| Formula | Symmetry | Case | Method | Remark | Result |
|---|---|---|---|---|---|
| monoclinic C₆H₄F₂ | P2₁/c, #14 | - | r²SCAN+rVV10 | - | elastic stiffness constant C11 14.2 GPa; elastic stiffness constant C12 9.1 GPa; elastic stiffness constant C13 8.9 GPa; elastic stiffness constant C22 14.4 GPa; elastic stiffness constant C23 8.1 GPa; elastic stiffness constant C33 16.7 GPa |
| WSi2 on Si(111), with segregated Zn | - | - | r²SCAN with HSE06 band edges | this method failed its lab check | n-type Schottky barrier height 0.82 eV; p-type Schottky barrier height 0.30 eV |
| orthorhombic LuCr₄Si₂ (010) | Pnnm, #58 | - | DFT (r2SCAN) | - | surface energy γ 1.94 J/m² |
| orthorhombic Y₂UO₆ | Immm, #71 | - | DFT (r2SCAN) | - | conduction-band effective mass 3.70 m0 |
| C15H13ClN2O | P21 | - | r²SCAN+rVV10 | - | average Bader charge of C 0.16 e; average Bader charge of H 0.13 e; average Bader charge of O -1.26 e; average Bader charge of N -1.31 e; average Bader charge of Cl -0.26 e |
| hexagonal Mg₃AuGa₃Ge₂ | P6̄2m, #189 | - | DFT (r2SCAN) | - | imaginary dielectric function ε2 (interband only) at 0.5 eV 19; imaginary dielectric function ε2 (interband only) at 0.75 eV 28; imaginary dielectric function ε2 (interband only) at 1 eV 33; imaginary dielectric function ε2 (interband only) at 1.25 eV 29; imaginary dielectric function ε2 (interband only) at 1.5 eV 34; imaginary dielectric function ε2 (interband only) at 2 eV 43 |
| tetragonal V₂IrPd | P4/mmm, #123 | - | DFT (r2SCAN) | - | imaginary dielectric function ε2 (interband only) at 3 eV 25; imaginary dielectric function ε2 (interband only) at 5 eV 9.9 |
| tetragonal Sc₄GeCAs | I4mm, #107 | - | DFT (r2SCAN) | - | real part of the dielectric function at 633 nm 10; dielectric loss factor ε″ at 633 nm wavelength 14 |
| monoclinic Zr₈C₄N₃ | C2/m, #12 | - | DFT (r2SCAN) | - | small-sphere absorption in water over the 400–700 nm range 20 μm²/μm³; small-sphere absorption in water over the 700–1350 nm range 7.2 μm²/μm³ |
| LaMn2NTe2 | Pmmn | - | DFT (r2SCAN) | - | max. atomic moment 3.54 μB; μ_0M_s 0.00 T; FM stabilisation energy against the most favourable competing order -262 meV per magnetic atom |
| tetragonal ScIr₂Si₂ | P4/nmm, #129 | - | DFT (r2SCAN) | - | total DOS at the Fermi energy calculated with SOC 0.47 per eV per atom; cohesive energy including spin-orbit coupling 6.24 eV per atom |
| C5H6BiCl4N | Cc | holes | HSE06+SOC | - | peak thermoelectric power factor per relaxation time at 300 K 8.2 ×10¹⁰ W/(m K² s); peak thermoelectric power factor per relaxation time at 600 K 18 ×10¹⁰ W/(m K² s); peak thermoelectric power factor per relaxation time at 900 K 20 ×10¹⁰ W/(m K² s) |
| cubic HfIrCuIn | F4̄3m, #216 | - | DFT (r2SCAN) | - | reflectivity for light of wavelength 450 nm 51 %; reflectivity for light of wavelength 550 nm 36 %; reflectivity for light of wavelength 633 nm 45 %; reflectivity for light of wavelength 650 nm 46 % |
| Pm3̄m SrTiO₃(110)/Fd3̄m Si(110) interface, coincidence cell 2 | - | - | r²SCAN+rVV10 | - | ideal work of separation 1.80 J/m²; minimum interfacial distance 1.71 Å; interface dipole potential -1.22 eV |
| orthorhombic Ta₃IrN | Cmcm, #63 | - | DFT (r2SCAN) | - | elastic stiffness constant C11 426 GPa; elastic stiffness constant C12 221 GPa; elastic stiffness constant C13 209 GPa; elastic stiffness constant C22 413 GPa; elastic stiffness constant C23 223 GPa; elastic stiffness constant C33 461 GPa |
| monoclinic Ba₂Sc₃Sn₄ | P2₁/c, #14 | - | DFT (r2SCAN) | - | magnetic moment 0.10 μB per atom |
| orthorhombic BaYAuS₃ | Cmcm, #63 | - | DFT (r2SCAN) | - | hull distance 72 meV atom⁻¹; atomization energy per atom 4.91 eV per atom; density ρ 5.92 g/cc; SOC-corrected formation energy -1.836 eV per atom |
| BeMg2ZnTe4 | P-42m | - | DFT (PBEsol) | - | static dielectric constant 9.3 |
| tetragonal La₂Mn₃ZnGe₄ | P4̄m2, #115 | - | SevenNet-l3i5 (machine-learned potential) | - | E_f -0.49 eV per atom |
| orthorhombic Y₂ScCu₄Ge₂Si₂ | Immm, #71 | - | DFT (r2SCAN) | - | size of the Ge NMR quadrupolar coupling CQ 45.0 MHz; highest nuclear quadrupole resonance frequency of germanium 7.34 MHz; Vzz at the Si nucleus 2.42 ×10²¹ V/m²; Si quadrupolar asymmetry parameter ηQ 0.43 |
| SrAl2Sb2 | R-3m | holes | HSE06+SOC | - | peak thermoelectric power factor per relaxation time at 300 K 2.0 ×10¹⁰ W/(m K² s); peak thermoelectric power factor per relaxation time at 600 K 5.5 ×10¹⁰ W/(m K² s); peak thermoelectric power factor per relaxation time at 900 K 10 ×10¹⁰ W/(m K² s) |
| orthorhombic CuPdSbS₃ | P2₁2₁2₁, #19 | Va(Cu) defect | r²SCAN with HSE06 band edges | - | (0/−) acceptor level above the valence band 0.03 eV; (0/−) acceptor level below the conduction band 1.32 eV |
| orthorhombic CuSn₄ | Ccce, #68 | under uniaxial strain of +2% in the [010] direction, other dimensions fixed | DFT (PBEsol) | - | frequency of the lowest Γ-point optical mode (negative values denote imaginary frequencies) 35.44 cm^-1 |
| tetragonal BeIn₂Se₄ | I4̄2m, #121 | - | r²SCAN+rVV10 | - | rms atomic displacement of beryllium per Cartesian direction at 298 K 0.119 Å; rms atomic displacement of indium per Cartesian direction at 298 K 0.109 Å; rms atomic displacement of selenium per Cartesian direction at 298 K 0.109 Å |
| monoclinic Cu₂CdSiSe₃S (112̄) | Cm, #8 | outermost layer Cu, subsurface S and, on the other side, outermost layer Se, subsurface Si | DFT (r2SCAN) | - | mean surface energy γ 0.45 J/m²; average isotropic surface stress (positive = tensile) 0.2 N/m |
| trigonal TmAcWO₆ | P312, #149 | Hᵢ defect | hybrid DFT (HSE06) | 4f levels left out | (+/0) donor level above the valence band 3.89 eV; (+/0) donor level below the conduction band 0.79 eV; (0/−) acceptor level above the valence band 4.32 eV; (0/−) acceptor level below the conduction band 0.36 eV |
| tetragonal YNi₄Zn₈ | I4/mmm, #139 | - | DFT (r2SCAN) | - | modulus of rigidity (G) 52.7 GPa; Young modulus 139 GPa; Poisson's ratio σ 0.32; density ρ 7.89 g/cc; modulus of hydrostatic compression 126 GPa; universal anisotropy factor AU 1.1 |
| tetragonal LaFeAsO (102) | P4/nmm, #129 | outermost layer FeO, subsurface As | DFT (r2SCAN) | - | local magnetic moment of the topmost Fe atoms 2.90 μB |
| monoclinic SiSe₂ | P2₁/c, #14 | - | r²SCAN+rVV10 | - | electron occupation of the 3p subshell per silicon atom 2.3; electron occupation of the 4p subshell per selenium atom 4.4; normalized first moment of the occupied Se 4p projected density of states about the VBM -2.22 eV |
| tetragonal Sc₄RuCo₃ | P4/mmm, #123 | - | SevenNet-l3i5 (machine-learned potential) | - | K0 128 GPa |
| KCm2NbO6 | C2/m | - | hybrid DFT (HSE06) | - | calculated E_gap 4.19 eV |
| DyRu2SiC | Cmcm | (001) surface, ending in DySi over Ru and, on the other side, ending in Ru over C | DFT (r2SCAN) | - | mean surface energy γ 2.22 J/m²; average isotropic surface stress (positive = tensile) 1.3 N/m |